With r2SCAN+rVV10, we obtain for monoclinic BaYAlS<sub>4</sub> [P2<sub>1</sub>/m] a bulk modulus of 44 GPa.